DFT results

Compound, Space group, Theory, Remark, Total magnetic moment [μB/formula unit]
BaV2(P2O7)2, No. 2, r2SCAN+U, -, 4.00
FePt2Ni9, No. 123, LDA, -, 8.70
BaPd3Au2, P6/mmm, r²SCAN, -, 0.00
Hf4PtCo, No. 123, r²SCAN, another spin order may be lower, 0.86
pyrochlore Lu2Hf2O7, Fd-3m, HSE06, -, 0.00
La2TiVO6, No. 14, r2SCAN+U, -, 0.00
epsilon carbide (Fe3C), -, r²SCAN, -, 6.98
ilmenite NiTiO3, R-3, PBEsol, -, 0.00
HfTaMn2, No. 123, r²SCAN, -, 0.56
SrMnHgGa2, No. 123, rSCAN, another spin order may be lower, 1.51
TaNi, No. 51, r²SCAN, the magnetic order is undecided, 0.39
Li2MgCoN2, R3m, SOGGA, not the ground state, 2.13
Sr17In2Sn17O36, No. 6, HSE06+D3, -, 0.00
Pd4Ni2Pt3, No. 42, vdW-DF-cx, another spin order may be lower, 2.83
wolframite-type manganese tungstate, -, SCAN, other calculations of this phase find no net moment, 5.00
Au3V2O8, No. 2, r2SCAN+U, the magnetic order is undecided, 0.97